Calculated properties

ScTiN2 (R-3m); PBEsol, harmonic; ratio of the lowest phonon gap's upper edge to its lower (1 if there is no gap) by PBEsol 1.12; zero-point energy by PBEsol 74.1 meV per atom; vibrational entropy at 298 K by PBEsol 57.2 J/(mol K)
A15 trichromium silicide (Cr3Si); PBEsol; lowest optical phonon at the zone centre (negative if imaginary) 216.7 cm⁻¹; mean linear thermal expansion coefficient at 300 K 6.325 10⁻⁶/K; mean Grüneisen parameter at 300 K 1.592; heat capacity at constant pressure at 300 K 86.56 J/(mol K); entropy at 298.15 K 78.52 J/(mol K) [expt.: linear thermal expansion coefficient = 10.5 10⁻⁶/K (293 to 1343 K), heat capacity = 90.16 J/(mol K) (298.15 K), standard entropy = 86.3 J/(mol K) (298 K)]
Mn2BeB2 (P4/mbm); a learned potential, harmonic, at constant volume, on a structure that the potential relaxed and DFT didn't; harmonic heat capacity at 298 K by a learned potential 81.5 J/(mol K)
GdMgOsH6 (F-43m), element: H; a learned potential, harmonic, on a structure that the potential relaxed and DFT didn't; ratio of the lowest phonon gap's upper edge to its lower (1 if there is no gap) by a learned potential 1.07; zero-point energy by a learned potential 138.4 meV per atom; vibrational entropy at 298 K by a learned potential 138.6 J/(mol K); mean frequency of H's vibrations by a learned potential 1050 cm⁻¹; root-mean-square displacement of H along one axis at 298 K by a learned potential 0.166 Å